DFT results

crystal & space group & theory & result \\
\hline
SrLa2ZrO6 & R3 & r²SCAN & electric field gradient (EFG) V$_{zz}$ at strontium nuclei 5.53 ×10²¹ V/m²; electric field gradient asymmetry η at the strontium nucleus 0.00; absolute value of eQV_zz/h at the strontium nucleus 40.8 MHz; highest NQR transition frequency for Sr 6.80 MHz; electric field gradient (EFG) V$_{zz}$ at zirconium nuclei 3.17 ×10²¹ V/m²; electric field gradient asymmetry η at the zirconium nucleus 0.00 \\
CsRb$_{2}$AuO$_{2}$ & Pnma, #62 & r2SCAN+rVV10 & electric field gradient (EFG) V$_{zz}$ at cesium nuclei -9.42 ×10²¹ V/m²; electric field gradient asymmetry η at the cesium nucleus 0.48; absolute value of eQV_zz/h at the cesium nucleus 0.782 MHz; highest NQR transition frequency for Cs 0.163 MHz; electric field gradient (EFG) V$_{zz}$ at rubidium nuclei 8.87 ×10²¹ V/m²; electric field gradient asymmetry η at the rubidium nucleus 0.66 \\
Sr2Rh4PdSn3 & P-4m2 & r²SCAN & electric field gradient (EFG) V$_{zz}$ at strontium nuclei 1.40 ×10²¹ V/m²; electric field gradient asymmetry η at the strontium nucleus 0.73; absolute value of eQV_zz/h at the strontium nucleus 10.3 MHz; highest NQR transition frequency for Sr 1.65 MHz; electric field gradient (EFG) V$_{zz}$ at palladium nuclei 0.09 ×10²¹ V/m²; electric field gradient asymmetry η at the palladium nucleus 0.00 \\
C2H9ClFeN3O3S & P-1 & r2SCAN+rVV10 & electric field gradient (EFG) V$_{zz}$ at iron nuclei 4.53 ×10²¹ V/m²; electric field gradient asymmetry η at the iron nucleus 0.63; electric field gradient (EFG) V$_{zz}$ at sulfur nuclei -13.1 ×10²¹ V/m²; electric field gradient asymmetry η at the sulfur nucleus 0.82; absolute value of eQV_zz/h at the sulfur nucleus 22.0 MHz; highest NQR transition frequency for S 12.2 MHz \\
VFe$_{14}$Co & Cmmm, #65 & r²SCAN & electric field gradient (EFG) V$_{zz}$ at vanadium nuclei 1.09 ×10²¹ V/m²; electric field gradient asymmetry η at the vanadium nucleus 0.71; absolute value of eQV_zz/h at the vanadium nucleus 1.36 MHz; highest NQR transition frequency for V 0.277 MHz; electric field gradient (EFG) V$_{zz}$ at cobalt nuclei 1.64 ×10²¹ V/m²; electric field gradient asymmetry η at the cobalt nucleus 0.31 \\
Ni$_{9}$Ga$_{2}$Al & P4/mmm, #123 & r²SCAN & electric field gradient (EFG) V$_{zz}$ at gallium nuclei 0.14 ×10²¹ V/m²; electric field gradient asymmetry η at the gallium nucleus 0.00; absolute value of eQV_zz/h at the gallium nucleus 0.569 MHz; highest NQR transition frequency for Ga 0.284 MHz; electric field gradient (EFG) V$_{zz}$ at aluminum nuclei -0.09 ×10²¹ V/m²; electric field gradient asymmetry η at the aluminum nucleus 0.00 \\
Tl$_{3}$NpSb$_{2}$Te$_{6}$ & C2/m, #12 & r2SCAN+rVV10 & electric field gradient (EFG) V$_{zz}$ at antimony nuclei -3.43 ×10²¹ V/m²; electric field gradient asymmetry η at the antimony nucleus 0.22; absolute value of eQV_zz/h at the antimony nucleus 45.1 MHz; highest NQR transition frequency for Sb 13.4 MHz \\
SnN7H16Se3 & P-1 & r2SCAN+rVV10 & electric field gradient (EFG) V$_{zz}$ at tin nuclei -12.5 ×10²¹ V/m²; electric field gradient asymmetry η at the tin nucleus 0.83 \\
C$_{26}$H$_{20}$N$_{2}$O$_{2}$S$_{4}$ & P$\bar{1}$, #2 & r2SCAN+rVV10 & electric field gradient (EFG) V$_{zz}$ at oxygen nuclei -14.2 ×10²¹ V/m²; electric field gradient asymmetry η at the oxygen nucleus 0.08; absolute value of eQV_zz/h at the oxygen nucleus 8.81 MHz; highest NQR transition frequency for O 2.64 MHz; electric field gradient (EFG) V$_{zz}$ at nitrogen nuclei -6.05 ×10²¹ V/m²; electric field gradient asymmetry η at the nitrogen nucleus 0.14 \\
CsTlBr$_{2}$ & R$\bar{3}$m, #166 & r2SCAN+rVV10 & electric field gradient (EFG) V$_{zz}$ at bromine nuclei -0.43 ×10²¹ V/m²; electric field gradient asymmetry η at the bromine nucleus 0.00; absolute value of eQV_zz/h at the bromine nucleus 3.24 MHz; highest NQR transition frequency for Br 1.62 MHz \\
Li$_{2}$O$_{2}$ & Pnma, #62 & r²SCAN & electric field gradient (EFG) V$_{zz}$ at oxygen nuclei 30.7 ×10²¹ V/m²; electric field gradient asymmetry η at the oxygen nucleus 0.00; absolute value of eQV_zz/h at the oxygen nucleus 19.0 MHz; highest NQR transition frequency for O 5.71 MHz \\
Co2FeGeO6 & R3 & r2SCAN+U & electric field gradient (EFG) V$_{zz}$ at iron nuclei 1.42 ×10²¹ V/m²; electric field gradient asymmetry η at the iron nucleus 0.00; electric field gradient (EFG) V$_{zz}$ at germanium nuclei 1.83 ×10²¹ V/m²; electric field gradient asymmetry η at the germanium nucleus 0.00; absolute value of eQV_zz/h at the germanium nucleus 8.68 MHz; highest NQR transition frequency for Ge 1.45 MHz \\
Sr$_{4}$PdGa$_{3}$ & Pmm2, #25 & r²SCAN & electric field gradient (EFG) V$_{zz}$ at palladium nuclei -7.46 ×10²¹ V/m²; electric field gradient asymmetry η at the palladium nucleus 0.29; absolute value of eQV_zz/h at the palladium nucleus 119 MHz; highest NQR transition frequency for Pd 35.1 MHz \\
CaMgPt$_{2}$Ga$_{2}$ & P$\bar{3}$m1, #164 & r²SCAN & electric field gradient (EFG) V$_{zz}$ at calcium nuclei -1.40 ×10²¹ V/m²; electric field gradient asymmetry η at the calcium nucleus 0.00; absolute value of eQV_zz/h at the calcium nucleus 1.38 MHz; highest NQR transition frequency for Ca 0.297 MHz; electric field gradient (EFG) V$_{zz}$ at magnesium nuclei 0.74 ×10²¹ V/m²; electric field gradient asymmetry η at the magnesium nucleus 0.00 \\
LaRhAu & Pmma, #51 & r²SCAN & electric field gradient (EFG) V$_{zz}$ at lanthanum nuclei 3.88 ×10²¹ V/m²; electric field gradient asymmetry η at the lanthanum nucleus 0.95; absolute value of eQV_zz/h at the lanthanum nucleus 19.3 MHz; highest NQR transition frequency for La 3.74 MHz; electric field gradient (EFG) V$_{zz}$ at rhodium nuclei 4.11 ×10²¹ V/m² \\
PrAg2Si2 & I4/mmm & r²SCAN & electric field gradient (EFG) V$_{zz}$ at silver nuclei -3.71 ×10²¹ V/m²; electric field gradient asymmetry η at the silver nucleus 0.00; electric field gradient (EFG) V$_{zz}$ at silicon nuclei 0.92 ×10²¹ V/m²; electric field gradient asymmetry η at the silicon nucleus 0.00 \\